First-principles data

r²SCAN run on LiCu2Sn [P63/mmc] finished: energy above hull = 15 meV/atom, cohesive energy = 3.34 eV/atom, states at Fermi level = 0.21 per eV per atom, unenhanced Sommerfeld coefficient = 2.00 mJ/(mol K²), density = 7.00 g/cm³, formation energy with spin-orbit coupling = -0.185 eV/atom